At the r2SCAN+U level, orthorhombic NiMn3Cl8 (space group C222, No. 21) shows an energy above the hull (EAH) of 29 meV/atom and a ρ of 3.05 g/cm³. At the r2SCAN+U level, monoclinic Na2LiMnF6 (space group P21/c, No. 14) shows an energy above the hull (EAH) of 12 meV/atom and a ρ of 3.31 g/cm³. According to r2SCAN+U, triclinic NiCo2Mn3(PO4)6 (space group P1, No. 1) has an energy above the hull (EAH) of 38 meV/atom and a ρ of 3.65 g/cm³. According to r2SCAN meta-GGA, CuInSeS (space group I212121) has an energy above the hull (EAH) of 5 meV/atom, a cohesive energy (E_coh) of 3.54 eV per atom and a ρ of 5.26 g/cm³. At the r2SCAN meta-GGA level, orthorhombic Cu2CdSiTe2S2 (space group Fmm2, No. 42) shows an energy above the hull (EAH) of 77 meV/atom, a cohesive energy (E_coh) of 3.38 eV per atom, a ρ of 5.23 g/cm³ and a formation energy per atom including spin-orbit coupling of -0.375 eV per atom. According to r2SCAN meta-GGA, KCuPu2S4 (space group Cmcm) has an energy above the hull (EAH) of 0.0 meV/atom, a cohesive energy (E_coh) of 4.64 eV per atom, a ρ of 6.23 g/cm³ and a formation energy per atom including spin-orbit coupling of -1.737 eV per atom. At the r2SCAN meta-GGA level, orthorhombic Ag4O2N2S (space group Pna21, No. 33) shows an energy above the hull (EAH) of 397 meV/atom, a cohesive energy (E_coh) of 3.33 eV per atom and a ρ of 6.42 g/cm³. At the r2SCAN meta-GGA level, orthorhombic LuCm3V4O16 (space group C222, No. 21) shows an energy above the hull (EAH) of 6 meV/atom, a cohesive energy (E_coh) of 6.51 eV per atom, a ρ of 6.87 g/cm³, a total magnetization of 7 μB per formula unit and a formation energy per atom including spin-orbit coupling of -3.175 eV per atom.